L12 FePd3 (Pm-3m) / MEAM (force field) / unit-cell volume (4 atoms): 56.92 Å³
CuIn (C2/m) / r2SCAN / cell volume V: 142.0 Å³ / number of atoms in the cell: 8
TiAl (C2/m) / r2SCAN / volume of the unit cell (Z = 12): 386.4 Å³
ScWO4 (Cmmm) / r²SCAN+U / cell volume V (Z = 2): 140.4 Å³ / volume per atom: 11.70 Å³
Cr3Ni (Pm-3n) / MEAM (force field) / conventional cell volume (8 atoms): 96.77 Å³
VCrPt2 (P4/mmm) / PET-OMat-S (machine-learned potential) / unit-cell volume: 166.4 Å³ / number of atoms in the cell: 12
Ba2GeO4 (P21/m) / r2SCAN / cell volume: 252.7 Å³ / number of formula units Z: 2
V3Si2C2N3 (R3m) / r2SCAN (remark: doubtful) / unit cell volume (hexagonal axes, 30 atoms): 267.2 Å³
Cd2ZnS2Te (Imm2) / r2SCAN / cell volume: 315.8 Å³ / number of formula units Z: 2
SiTe (Cmc21) / r²SCAN+rVV10 / cell volume V: 229.4 Å³ / number of formula units Z: 4
TaNi3 (Pm-3n) / HSE06 / conventional cell volume: 97.54 Å³ / number of formula units Z: 2
Gd2S3-type Sc2O3 (Pnma) / PBEsol / unit cell volume: 202.7 Å³ / number of atoms in the cell: 20
CaAuZn2 (Cmcm) / PBEsol / unit-cell volume: 302.9 Å³ / number of formula units Z: 4
RhCo3 (Pm-3m) / MACE-MPA-0 (machine-learned potential) / cell volume V: 47.93 Å³ / number of formula units Z: 1
BaTe (Cmcm) / PBE / unit cell volume: 329.8 Å³ / number of atoms in the cell: 8 / volume per atom: 41.22 Å³
Mn3Ni3AsP2 (P-62m) / PBE (remark: not the ground state) / cell volume (Z = 1): 108.6 Å³
AuPb (P21/m) / PBEsol / cell volume V (4 atoms): 93.75 Å³ / volume per atom: 23.44 Å³
AcGa2 (P6/mmm) / PBEsol / unit cell volume: 75.36 Å³ / number of formula units Z: 1 / volume per atom: 25.12 Å³
moncheite (PtTe2) / LDA / volume of the unit cell (Z = 1): 71.41 Å³ / volume per atom: 23.80 Å³
antifluorite Li2Te / rSCAN / cell volume (Z = 4): 278.5 Å³
Mg4ZnO5 (Immm) / rigid-ion Morse (force field) / cell volume: 188.6 Å³ / number of formula units Z: 2 / volume per atom: 9.432 Å³
CuMnIrO6 (C2/c) / r²SCAN+U / volume of the unit cell: 364.7 Å³ / number of atoms in the cell: 36 / volume per atom: 10.13 Å³
Sc3Ir10Zn7 (C2/m) / r2SCAN / unit cell volume (40 atoms): 574.8 Å³ / volume per atom: 14.37 Å³
Sc2Ni2Zn (Immm) / r2SCAN / cell volume: 156.5 Å³ / number of formula units Z: 2
Zr5Ge2Sb2 (Cmce) / r²SCAN+rVV10 / unit cell volume: 762.8 Å³ / number of atoms in the cell: 36 / volume per atom: 21.19 Å³
TaRu3Al2 (P4/mmm) / MACE-MPA-0 (machine-learned potential) / volume of the conventional unit cell: 86.91 Å³ / number of atoms in the cell: 6
YCoMnF7 (P21/c) / r²SCAN+U / unit cell volume: 995.2 Å³ / number of formula units Z: 8
LiPdGa2 (Fm-3m) / PET-OMat-S (machine-learned potential) / unit cell volume (Z = 4): 235.4 Å³
Ca3Au (Pnma) / PBEsol / cell volume: 503.4 Å³ / number of atoms in the cell: 16
HfPd15Sn4 (P4/mmm) / r²SCAN+rVV10 / cell volume V: 315.2 Å³ / number of formula units Z: 1
IrAl6Si2 (P-62m) / r2SCAN / cell volume V: 143.6 Å³ / number of atoms in the cell: 9 / volume per atom: 15.96 Å³
Pt6CuGa (Fm-3m) / r2SCAN / conventional cell volume: 470.4 Å³ / number of atoms in the cell: 32